Li2Cr2O7 (space group C2/c, monoclinic)
functional: r2SCAN
cell volume: 569.8 Å³
number of formula units Z: 4
volume per atom: 12.95 Å³

Au3VTe4 (space group P-43m, cubic)
functional: r2SCAN
cell volume (Z = 1): 243.7 Å³

orthorhombic NiGe (space group Pnma)
functional: PBEsol
cell volume: 104.8 Å³
number of formula units Z: 4

BiSbSTe2 (space group R3m, rhombohedral)
functional: PBE+D3(BJ)
cell volume (hexagonal axes, 15 atoms): 442.1 Å³

Ta6GaPt (space group Pm-3, cubic)
functional: PBEsol
cell volume: 135.5 Å³
number of atoms in the cell: 8
volume per atom: 16.94 Å³

Ruddlesden–Popper Sr3Ti2O7
functional: vdW-DF3-opt2
cell volume (24 atoms): 309.1 Å³
volume per atom: 12.88 Å³

FeTaO4 (space group C2/m, monoclinic)
functional: PBE
cell volume (Z = 4): 316.8 Å³

Pb4GeTe5 (space group R-3m, rhombohedral)
functional: PBEsol
cell volume (hexagonal axes, Z = 3): 951.0 Å³
volume per atom: 31.70 Å³

Cs4AuBrF2 (space group I4/mmm, tetragonal)
functional: r2SCAN+rVV10
cell volume: 597.8 Å³
number of atoms in the cell: 16
volume per atom: 37.36 Å³

Ta2CoNi3 (space group R-3m, rhombohedral)
functional: r2SCAN+rVV10
cell volume (hexagonal axes): 223.6 Å³
number of atoms in the cell: 18

Nb2Ru5 (space group R-3m, rhombohedral)
functional: PET-OMAD-S (machine-learned potential)
cell volume (hexagonal axes, 21 atoms): 304.8 Å³
volume per atom: 14.51 Å³

L12 AuNi3
functional: PBEsol
cell volume (Z = 1): 48.21 Å³